DFT-HSE06 run on Al2 As1 Sb1 [P-4m2, #115] finished: cell volume per atom = 26.0 Å3/atom
DFT-r2SCAN run on As2 Ba1 Ti1 [P63/mmc, #194], +2.4% biaxial strain in the (0001) plane finished: cell volume per atom = 25.4 Å3/atom
DFT-r2SCAN run on C2 Hf1 Ta2 [P63mc, #186] finished: cell volume per atom = 13.3 Å3/atom
DFT-r2SCAN run on Ce1 Mg1 N1 Sb1 [P4/nmm, #129] finished: cell volume per atom = 21.5 Å3/atom
DFT-r2SCAN run on Hf1 In1 V4 [F-43m, #216] finished: cell volume per atom = 16.4 Å3/atom
vdW-DF run on Ni4 Sc3 Zn2 [C2/m, #12] finished: cell volume per atom = 15.7 Å3/atom
DFT-r2SCAN run on F6 Ga1 Hg1 Rb1 [P312, #149] finished: cell volume per atom = 18.2 Å3/atom
DFT (LDA) run on As3 La4 Sb1 [Pm-3m, #221] finished: cell volume per atom = 29.2 Å3/atom
DFT-PBEsol run on Li1 Nb1 Te2 [P63/mmc, #194] finished: cell volume per atom = 22.0 Å3/atom
PET-OMat-S (machine-learned potential) run on Ag2 Cl3 Hg1 I1 [P1, #1] finished: cell volume per atom = 32.8 Å3/atom
DFT-r2SCAN run on Ni3 Rh3 Ti2 [Pmmm, #47] finished: cell volume per atom = 12.8 Å3/atom
DFT-r2SCAN run on B4 Mg1 Y1 [P6/mmm, #191], 1 + 1 superlattice finished: cell volume per atom = 10.9 Å3/atom